Simulation summary

cubic Th1 Tl3 in Pm-3m, cubic by r2SCAN => DOS at the Fermi level (SOC included) 0.71 per eV per atom
monoclinic Ir1 Se4 Te1 in C2/m, monoclinic by r²SCAN+rVV10 => DOS at the Fermi level (SOC included) 0.37 per eV per atom
tetragonal Ge4 Ir4 La1 Sr1 in P4/mmm, tetragonal by r2SCAN => DOS at the Fermi level (SOC included) 0.40 per eV per atom
orthorhombic Au2 Cs5 Pt1 in Pbam, orthorhombic by r2SCAN => DOS at the Fermi level (SOC included) 0.62 per eV per atom